DFT results

A neutral O vacancy in kagome-staircase Ni3V2O8 (site 16g at 0.23 0.12 0.5, O-rich) was studied in r²SCAN+U, where its change of net moment equals 0.0 μB.
Within r2SCAN meta-GGA, Mg6GaBi intermetallic (Amm2) is found to have an electrons per atom (filled shells, Bi 6p) of 4.3 and a band centre from the Fermi level (filled shells, Bi 6p) of -3.48 eV.
Within r2SCAN meta-GGA, ScZnIn2 intermetallic (Cmcm) is found to have a plasma frequency of 4.38 eV, a rms Fermi velocity of 6.99 ×10⁵ m/s, a resistivity times mean free path of 19.0 ×10⁻¹⁶ Ω m², a lowest plasma frequency of 4.21 eV, a highest plasma frequency of 4.46 eV and a resistivity times mean free path along best axis of 18.3 ×10⁻¹⁶ Ω m².
AlP(110) on BaSnO3(100) was studied in r²SCAN+rVV10, where its work of separation equals 1.57 J/m², its shortest distance across equals 1.76 Å and its interface dipole equals 1.41 eV.
Within r²SCAN+rVV10, an Os(0001)/pseudobrookite-structured Ta3N5(011) stack (remark: this method failed its lab check) is found to have a work of separation of 1.94 J/m², a work of adhesion (at most twice the metal's surface energy) of 1.94 J/m² and a contact angle of 118 degrees.
Y2Ge9 (yttrium germanide) (Pmmn) was studied in r2SCAN meta-GGA, where its volume equals 20.7 Å³/atom.
TiRu6Al5 intermetallic (Cmmm) was studied in r2SCAN meta-GGA, where its bulk modulus equals 223 GPa.
YScO3(001) grown on Ca3PN(110) was studied in r²SCAN+rVV10 with HSE06 band edges, where its valence offset (film less substrate) equals -3.91 eV and its conduction offset (film less substrate) equals 0.773 eV.
a Mo(110)/orthorhombic perovskite-structured LaInO3(100) stack was studied in r²SCAN+rVV10 with HSE06 band edges, where its electron barrier equals 1.07 eV.
Within r2SCAN meta-GGA, LaNi3Al2 intermetallic (P6/mmm) is found to have a nearest neighbours (Ni–Al) of 2.44 Å and a nearest neighbours (La–Al) of 3.09 Å.
Within r2SCAN meta-GGA, CaMnPdAs2 (calcium manganese palladium arsenide) (I-4m2) is found to have a site moments (Mn) of 3.86 μB, a site moments (Pd) of 0.05 μB and a site moments (As) of -0.07 μB.
Within r²SCAN+rVV10, Ge3As2P (C2/m) is found to have a shear modulus of 26 GPa and a Young's modulus of 62 GPa.
Bi2FeAlO6 (bismuth iron aluminum oxide) (R-3) was studied in PBEsol+DMFT (remark: not the ground state), where its largest lasting moment of a d shell in the paramagnet equals 4.720 μB and its largest instantaneous moment of a d shell equals 4.745 μB.
A (001) slab of SrMgAu intermetallic (Pnma) (Sr-terminated, with Au beneath) was studied in r2SCAN meta-GGA, where its surface energy equals 0.70 J/m2.
Within r2SCAN meta-GGA, ScPdNi4 intermetallic (F-43m) (+3% uniaxial strain along [110]) is found to have a density of 8.399 g/cm³, a mean distance to the nearest neighbour of 2.489 Å, a shortest distance from Pd to its first shell of neighbours of 2.752 Å, a longest distance from Pd to its first shell of neighbours of 2.956 Å and a mean transverse strain of -0.846 %.
Ba3Ge2Te6 (I4/mmm) was studied in r²SCAN+rVV10, where its states at the Fermi level per eV per atom of its element (Ba 5d) equals 0.064, its states at the Fermi level per eV per atom of its element (Ge 4s) equals 0.11, its states at the Fermi level per eV per atom of its element (Ge 4p) equals 0.11, its states at the Fermi level per eV per atom of its element (Te 5s) equals 0.004 and its states at the Fermi level per eV per atom of its element (Te 5p) equals 0.27.
Within r2SCAN meta-GGA, Dy2Rh3Sn5 intermetallic (Cmc2_1) is found to have a mean Bader basin volume (Dy) of 17.0 Å³, a mean Bader basin volume (Rh) of 21.8 Å³ and a mean Bader basin volume (Sn) of 21.9 Å³.
TiIrGe (titanium iridium germanide) (Pnma) was studied in r2SCAN meta-GGA, where its work of adhesion to Ru(0001) by r2SCAN equals 3.01 J/m², its energy of the interface with Ru(0001) by r2SCAN equals 1.57 J/m² and its wetting ratio with Ru(0001) by r2SCAN equals 0.535.
V4Pt2CN (P-3m1) was studied in r2SCAN meta-GGA, where its hydrostatic bulk modulus equals 244 GPa.
BaMg2AuGe (barium magnesium gold germanide) (I4mm) was studied in r2SCAN meta-GGA, where its states at Fermi level with spin-orbit coupling equals 0.39 per eV per atom.
Rb2PdF5 (P4/mmm) was studied in HSE12s, where its theoretical band gap equals 0.00 eV.
KEuSiS4 (P2_1) was studied in revPBE+D3, where its spin moment of Eu equals 6.36 μB.
Within r²SCAN+rVV10, PbSe(100) on RbN3(001) is found to have a work of separation of 0.35 J/m², a shortest distance across of 2.86 Å and an interface dipole of 0.28 eV.
MgCdZnO3 (magnesium cadmium zinc oxide) (P2_1/m) was studied in r2SCAN meta-GGA, where its lowest optical phonon at the zone centre (negative if imaginary) equals 91.16 cm⁻¹, its mean lattice thermal conductivity at 300 K equals 3.324 W/(m K) and its mean lattice thermal conductivity at 300 K with a single isotope of each element equals 3.346 W/(m K).